CsScSnCl₆ in P312 by r2SCAN+rVV10 shifted to the HSE06 gap -> refractive index at 589 nm (E ⊥ c) 1.85, refractive index n in the crystallographic c direction at λ = 589 nm 1.76
Ba₂HgTe₂F₂ in P4̄m2 by r2SCAN+rVV10 -> closest Ba–F contact distance 2.66 angstrom, closest Hg–Te contact distance 2.85 angstrom
amorphous As27Sb23Si18Te32 by r2SCAN with HSE06's shift (remark: a learned potential made the glass) -> refractive index n at λ = 1550 nm 4.256
HgRh₂Se₄ in Fd3̄m, Rh on the Hg site, at the chemical potential limit most favorable to the defect by r2SCAN with HSE06 band edges -> formation energy (E_F = E_g/2) 0.96 eV
RbK₂Ag₃Bi₂ in R3̄m by r2SCAN+rVV10 -> in-plane (ab) electron effective mass 0.18 mₑ, m_e* along c 1.6 mₑ
half-Heusler LiAuSb by r²SCAN -> E_f -0.3 eV per atom
Sm3TlC in Pm-3m, (111) surface, ending in C over Sm3Tl by r²SCAN -> work function Φ 3.0 eV
CsNaSeCl₆ in P312 by r2SCAN+rVV10 -> absolute value of eQV_zz/h at the sodium nucleus 1.00 MHz, maximum sodium nuclear quadrupole resonance (NQR) frequency 0.500 MHz, electric field gradient (EFG) V_zz at selenium nuclei 0.23 ×10²¹ V/m², EFG asymmetry parameter η at the Se site 0.00, electric field gradient (EFG) V_zz at chlorine nuclei 22.2 ×10²¹ V/m², EFG asymmetry parameter η at the Cl site 0.09
CuMg2GaSe4 in I-4 by HSE -> calculated bandgap 2.2 eV
FePt9Zn2 in P4/mmm by r²SCAN -> Fe-projected spin moment magnitude from a calculation with spin-orbit coupling 3.52 μB
CsCo2Cl7 in P21/m by r2SCAN+U+rVV10 -> calculated bandgap 1.4 eV
Ti in contact with Ga₂AsP (001) by r2SCAN with HSE06 band edges (remark: this method failed a lab check: a barrier's change between two contacts on one III–V crystal; this method failed a lab check: a barrier's change between two nitrides or other such compounds on Si or Ge) -> Schottky barrier to the conduction band 0.805 eV, Schottky barrier to the valence band 1.00 eV
Mg₂AsN₃ in Cmc2₁ by r2SCAN+rVV10 -> theoretical density 3.85 g/cm³, formation energy ΔE_cp relative to the most competing phases -160 meV per atom, cohesive energy of the solid 4.22 eV per atom
Y3Ir2AuIn3 in P-62m by r²SCAN -> ρλ along the worst axis 19.6 ×10⁻¹⁶ Ω m²
trigonal Nd₂O₂S (0001) with a hexagonal Zr (0001) overlayer by r2SCAN+rVV10 -> minimum atom–atom distance between film and substrate 2.06 angstrom, interface dipole barrier 1.92 eV
F-43m InP(110) on R-3 BaSnF6(01-12) by r2SCAN+rVV10 with HSE06 band edges -> valence band lineup (InP measured from BaSnF₆) 4.94 eV, conduction band lineup (InP measured from BaSnF₆) -1.42 eV